orthorhombic titanium niobium carbide (Ti2NbC3) (space group Pnma) was studied in DFT (PBEsol), where its net magnetisation per formula unit equals 0.00 Bohr magnetons.
orthorhombic yttrium nickel silicide (YNiSi) (space group Pnma) was studied in DFT (PBEsol), where its net magnetisation per formula unit equals 0.00 Bohr magnetons.
Within r2SCAN meta-GGA, witherite (barium carbonate) (space group Pnma) is found to have a net magnetisation per formula unit of 0.00 Bohr magnetons.
monoclinic cobalt zinc oxide (CoZn3O4) (space group Pm) was studied in DFT-LDA, where its net magnetisation per formula unit equals 0.00 Bohr magnetons.
Within r2SCAN meta-GGA, La4MnGa12 (space group Im-3m) is found to have a net magnetisation per formula unit of 0.00 Bohr magnetons.
orthorhombic lithium magnesium aluminum telluride (LiMg2AlTe4) (space group Pmn21) was studied in r²SCAN+rVV10, where its net magnetisation per formula unit equals 0.00 Bohr magnetons.
Within r2SCAN meta-GGA, monoclinic Sc2InAl3Cu3O12 (space group Cm) (remark: another spin order may be lower) is found to have a net magnetisation per formula unit of 3.00 Bohr magnetons.
trigonal V-Rh-Ga compound VRhGa2 (space group P-3m1) was studied in r2SCAN meta-GGA, where its net magnetisation per formula unit equals 0.00 Bohr magnetons.
Within r2SCAN meta-GGA, orthorhombic yttrium nickel germanide (YNiGe) (space group Imm2) is found to have a net magnetisation per formula unit of 0.00 Bohr magnetons.
Within DFT-LDA, B2 YIr is found to have a net magnetisation per formula unit of 0.00 Bohr magnetons.
Within DFT (PBE), trigonal cerium titanium sulfide (CeTiS2) (space group P-3m1) is found to have a net magnetisation per formula unit of 0.00 Bohr magnetons.
Within r²SCAN+U, rhombohedral Ni2FeSbO6 (space group R3) is found to have a net magnetisation per formula unit of 0.00 Bohr magnetons.
orthorhombic copper manganese titanium oxide (Cu2MnTi2O8) (space group Pmn21) was studied in r²SCAN+U, where its net magnetisation per formula unit equals 1.00 Bohr magnetons.
Within r²SCAN+rVV10, rhombohedral thorium technetium iodide (ThTcI) (space group R-3m) is found to have a net magnetisation per formula unit of 0.00 Bohr magnetons.
Within r2SCAN meta-GGA, orthorhombic La-Co-Cu compound La5Co2Cu2 (space group Ima2) is found to have a net magnetisation per formula unit of 0.00 Bohr magnetons.
full-Heusler Co2MnGa was studied in MS2, where its net magnetisation per formula unit equals 4.04 Bohr magnetons.